Simulation summary

formula & symmetry & case & theory & remark & result \\
\hline
orthorhombic In7GaP4As4 & Pmm2, orthorhombic & P_i (q = 0), 32-atom cell & BLYP & doubtful: the moment doesn't fit the electron count, so bands are partly filled on this k-mesh & cell spin magnetic moment 0.749 Bohr magnetons; largest atomic spin magnetic moment 0.122 Bohr magnetons \\
cubic CaAg2In & Fm-3m, cubic & - & vdW-DF-cx & - & D(E) averaged from about 0.2 eV below to about 0.2 eV above E_F 0.427 states/eV per atom; mean carrier speed at the Fermi energy 8.000 10⁵ m/s \\
monoclinic Zr2Ta4Al3C3 & C2/c, monoclinic & - & DFT (r2SCAN) & - & mean atomic volume 15.1 Å³ per atom \\
cubic In8As7P & F-43m, cubic & P_In, site 16e at 0.13 0.13 0.13 & r2SCAN+rVV10 with HSE06 band edges & further charges may be stable & E(+2/+1) - E_VBM 0.43 eV; E_CBM - E(+2/+1) 0.10 eV \\
orthorhombic Ga3AlP3Sb & Amm2, orthorhombic & on the lattice of Ga3AlAs3Sb & DFT-PBEsol & without LO-TO splitting & highest-frequency Γ mode without LO–TO splitting 345 cm^-1 \\
tetragonal Ni6RuPt & P4/mmm, tetragonal & - & DFT (r2SCAN) & - & free-carrier plasma frequency 5.67 eV; rms band velocity at the Fermi level 3.80 ×10⁵ m/s; ρ_0λ product 7.80 ×10⁻¹⁶ Ω m²; plasma frequency along the direction where it is lowest 5.65 eV; largest intraband plasma frequency 5.68 eV; figure of merit ρλ along the optimal transport axis 7.64 ×10⁻¹⁶ Ω m² \\
triclinic C6H15Cu6NS5 & P-1, triclinic & - & r2SCAN+rVV10 & - & hole effective mass m_h* at 10° to the [110] axis 2.1 m_0; hole effective mass m_h* at 20° to the [1−10] axis 4.6 m_0; hole effective mass at 17° from the normal to the ab plane 5.7 m_0 \\
monoclinic Zn4Hg2Se4TeS & Cm, monoclinic & - & DFT (r2SCAN) & - & lowest optical-branch frequency at the BZ center (negative for an imaginary mode) 15.83 cm^-1 \\
MoCoGa & I4mm & - & DFT (r2SCAN) & - & stiffness matrix element C11 294 GPa; stiffness matrix element C12 114 GPa; stiffness matrix element C13 157 GPa; stiffness matrix element C33 271 GPa; stiffness matrix element C44 138 GPa; stiffness matrix element C66 94.0 GPa \\
hexagonal LaPdSi & P-6m2, hexagonal & +2.4% uniaxial strain along [1-100] & PET-MAD-S 1.6 (machine-learned potential) & - & lowest optical-branch frequency at the BZ center (negative for an imaginary mode) 99.31 cm^-1 \\
hexagonal NiAs(10-10)/cubic Nb3Pt(110) stack & - & - & r2SCAN+rVV10 & - & W_sep 3.60 J/m²; shortest nearest-neighbour distance across the interface 2.56 Å; contact potential difference V_CPD 0.991 eV \\
trigonal Sc3TiSn2N2 & P3m1, trigonal & - & PET-OMat-S (machine-learned potential) & - & bulk modulus 111 GPa \\